trigonal BaPdTeO$_{6}$ (space group P312), Pd-site vacancy
functional: r²SCAN with HSE06 band edges
remark: further charges may be stable
zero phonon line (hole capture at charge -1): 1.93 eV
relaxation energy (hole capture at charge -1): 1.09 eV
emission peak if radiative (hole capture at charge -1): 0.84 eV
emission width at 300 K (hole capture at charge -1): 0.58 eV

monoclinic GaAl$_{2}$As$_{3}$ (space group Cc), Mg replacing Ga, at the allowed chemical potentials that minimize its formation energy
functional: r²SCAN with HSE06 band edges
formation energy with Fermi level at valence band top (charge 0): 1.28 eV
formation energy with Fermi level at valence band top (charge -1): 1.33 eV

cubic RhIn$_{2}$ (space group Fm$\bar{3}$m)
functional: PET-OMAD-S (machine-learned potential)
longitudinal speed of sound in a polycrystal: 3.932 km/s
transverse speed of sound in a polycrystal: 1.753 km/s
elastic Debye temperature: 214.2 K

melt-quenched amorphous LaAlO$_{3}$, interstitial O
functional: HSE06
remark: this method failed its lab check; a learned potential made the glass
standard deviation over sites of the transition level above valence band (+1/0): 0.16 eV
standard deviation over sites of the transition level above valence band (0/-1): 0.31 eV
standard deviation over sites of the transition level above valence band (-1/-2): 0.27 eV
standard deviation over sites of the transition level above valence band (0/-2): 0.23 eV

tetragonal K$_{2}$MgSb (space group P4/nmm)
functional: r²SCAN, for the best-conducting or the mean polarisation
energy of the lowest plasmon for the best-conducting or the mean polarisation: 1.15 eV

Ag2PdAuI6 (space group P-1)
functional: HSE06
sizes of the largest moments within atomic spheres (Au): 0.23 μB
sizes of the largest moments within atomic spheres (I): 0.10 μB

tetragonal LaY$_{2}$Au$_{3}$ (space group P4/mmm)
functional: r²SCAN
interband ε2 (3 eV): 5.0
interband ε2 (5 eV): 8.0

hexagonal BeO (space group P6$_{3}$/m)
functional: r²SCAN
rms displacement along one axis at 0 K (Be): 0.057 Å
rms displacement along one axis at 0 K (O): 0.049 Å

tetragonal Ca$_{5}$Mg$_{4}$Ag (space group P4/mmm)
functional: r²SCAN
states at the Fermi level per eV per atom of its element (Ca 3d): 0.82
states at the Fermi level per eV per atom of its element (Ag 4d): 0.026

monoclinic W$_{3}$TiN$_{4}$ (space group Pm)
functional: r²SCAN
volume: 11 Å³/atom

hexagonal BaZrSe$_{3}$ (space group P6$_{3}$/mmc), conduction electrons
functional: r²SCAN + SOC
remark: The undoped crystal's own electrons and holes change the coefficient by 10 μV/K or more up to 10¹⁹ per cm³ at 300 K, up to 10²⁰ at 600 K and up to 10²⁰ at 900 K, and the second set's often at heavier doping and lower temperature too. Those values, of which some even have their sign reversed, hang on the gap, and on giving electrons and holes the same relaxation time. r2SCAN can close a real gap. HSE06 gives these bands a gap of 0.02 eV
Seebeck coefficient at 300 K (doping 1e+18 per cm³): 19 μV/K
Seebeck coefficient at 300 K (doping 1e+19 per cm³): -45 μV/K
Seebeck coefficient at 300 K (doping 1e+20 per cm³): -116 μV/K
Seebeck coefficient at 300 K (doping 1e+21 per cm³): -29 μV/K

tetragonal ZnCN$_{2}$ (110)/hexagonal WS$_{2}$ (0001) heterojunction
functional: r²SCAN+rVV10 with HSE06 band edges
valence offset (film less substrate): -1.81 eV
conduction offset (film less substrate): 1.61 eV

orthorhombic Gd$_{3}$InO$_{6}$ (space group Cmc2$_{1}$)
functional: r²SCAN
rms displacement along one axis at 0 K (Gd): 0.031 Å
rms displacement along one axis at 0 K (In): 0.036 Å
rms displacement along one axis at 0 K (O): 0.056 Å

MnFe6Al5 (space group Cmmm), -3% biaxial strain in the (001) plane, other dimensions held
functional: MACE-MPA-0 (machine-learned potential)
energy relative to the unstrained cell: 23.41 meV/atom
mean in-plane stress, positive in tension: -11.81 GPa

orthorhombic CaLa$_{5}$Mg$_{6}$ (space group Cmmm)
functional: r²SCAN
resistivity times mean free path along worst axis: 30.9 ×10⁻¹⁶ Ω m²
spin polarisation of current: 5 %

rhombohedral Pt$_{8}$Zn (space group R$\bar{3}$)
functional: r²SCAN
shear modulus: 64 GPa
Young's modulus: 176 GPa